RPBE predicts that the (110) facet of B2 NiGa (slab: large) has a ΔE_H (RPBE) of 0.02 eV, a RPBE adsorption energy of CH3 of 1.24 eV and a ΔE(*H) − ΔE(*CH3) (GGA-RPBE) of -1.22 eV.
RPBE predicts that the (102) facet of ordered In0.75Ga0.25Bi in I-42m, tetragonal (remark: relaxed again to a volume 11% larger than its try's) has a ΔE_H (RPBE) of 0.56 eV.
RPBE predicts that the (110) surface of Pd2AgBi in Fm-3m has a ΔE_H (RPBE) of -0.113 eV, a RPBE adsorption energy of CO of -0.91 eV and a ΔE(*H) − ΔE(*CO) (GGA-RPBE) of 0.80 eV.
RPBE predicts that the (211) facet of Zr2TaGe2 in P4/mbm, tetragonal has a ΔE_H (RPBE) of -1.201 eV.
RPBE gives the (0001) facet of Zr2In2C in P-3m1, trigonal (slab: large) a ΔE_H (RPBE) of 0.31 eV.
RPBE gives the (001) facet of Ba10RuO11 in Immm, orthorhombic (slab: large) a ΔE_H (RPBE) of -0.15 eV, a RPBE adsorption energy of CO of -0.73 eV and a ΔE(*H) − ΔE(*CO) (GGA-RPBE) of 0.58 eV.
RPBE gives the (103) facet of Ti4NiAg in P4/mmm, tetragonal (slab: large) a ΔE_H (RPBE) of -1.01 eV.
RPBE gives the (100) facet of MgZr6N8 in Fm-3m, cubic a ΔE_H (RPBE) of -1.37 eV.